Calculated properties

## Co2Cu2Si (Ccc2)
DFT-PBE results
remark: another spin order may be lower
magnetic moment per formula unit: 2.14 μB

## Pt3Ni2In (P4/mmm)
PBEsol+SOC results
remark: another spin order may be lower
magnetic moment per formula unit: 1.32 μB

## Bi5CoFe4O15 (P1)
DFT-r2SCAN results
total magnetic moment: 0.00 μB per formula unit

## K3NaNp2O6 (C2/c)
r2SCAN+U results
total magnetic moment per formula unit: 6.0 μB

## NdRbS2 (R-3m)
DFT-r2SCAN results
remark: 4f moments left out
magnetic moment per formula unit: 0.00 μB

## I2Lu2Sb (P-3m1)
r2SCAN+rVV10 results
net moment: 0.00 μB/formula unit

## inverse spinel magnesium ferrite (Imma)
r2SCANh results
magnetic moment per formula unit: 0.00 μB

## BaH2Pd (P4/mmm)
DFT-r2SCAN results
net moment m per formula unit: 0.00 μ_B

## FeNi3Pt3 (R3m)
DFT-r2SCAN results
remark: another spin order may be lower
total magnetic moment: 6.09 μB per formula unit

## CsLaO2 (P63/mmc)
r2SCAN+rVV10 results
total spin moment per formula unit: 0.00 μB

## RbNdSe2 (R-3m)
r2SCAN+rVV10 results
remark: 4f moments left out
magnetic moment: 0.00 μB per formula unit

## IrO6SrV (C2)
DFT-r2SCAN results
magnetic moment: 0.00 μB per formula unit

## Heusler GaMn2V
RPBE results
magnetic moment: 1.99 μB per formula unit

## rubidium zirconate (Rb2ZrO3) (Cmcm)
DFT-r2SCAN results
net magnetic moment: 0.00 μB per formula unit

## AgPt2Ti (P4/mmm)
DFT-PBEsol results
remark: another spin order may be lower
total magnetic moment per formula unit: 0.69 μB

## C8CsP (P2_1/m)
r2SCAN+rVV10 results
net moment m per formula unit: 0.00 μ_B

## Au4Cu2La (P2_12_12_1)
DFT-r2SCAN results
magnetic moment: 0.00 μB/formula unit

## Pt2Si2Sr (P4/nmm)
DFT-r2SCAN results
net moment per formula unit: 0.00 μB

## CoH4K2O10S2 (P-1)
N12 results
remark: another spin order may be lower
net moment: 3.00 μB/formula unit

## HfS4V (R-3m)
DFT-PBE results
remark: another spin order may be lower
net magnetic moment: 1.76 μB/formula unit

## CsHgSO4 (C2/m)
r2SCAN+rVV10 results
magnetic moment: 0.00 μB/formula unit

## OSi2 (R-3m)
DFT-r2SCAN results
total magnetic moment: 0.00 μB/formula unit

## BiO6RbTi2 (P4/mmm)
r2SCAN+rVV10 results
magnetic moment: 0.00 μB per formula unit

## Ba2P (I4/mmm)
r2SCAN+rVV10 results
remark: the magnetic order is undecided
total magnetic moment: 0.34 μB/formula unit

## AsGePa (P4/nmm)
DFT-r2SCAN results
total magnetic moment: 0.00 μB per formula unit

## Al2RbSbTe2 (P-4m2)
optB86b-vdW results
magnetic moment per formula unit: 0.00 μB

## Ir3Os2Pd2 (R-3m)
DFT-r2SCAN results
total spin moment per formula unit: 0.00 μB

## Mn2AsTe2 (R-3m)
r2SCAN+rVV10 results
net magnetic moment: 7.2 μB/formula unit

## SrRu2 (Fd-3m)
DFT-r2SCAN results
net magnetic moment: 2.2 μB/formula unit

## CoNi3Si4Y2 (P-4m2)
DFT-r2SCAN results
remark: other calculations of this phase find no net moment
net moment m per formula unit: 0.82 μ_B

## RbS4Ta2 (Pmm2)
DFT-r2SCAN results
total magnetic moment: 0.00 μB/formula unit

## CsPZn (P4/nmm)
r2SCAN+rVV10 results
total magnetization: 0.00 μB per formula unit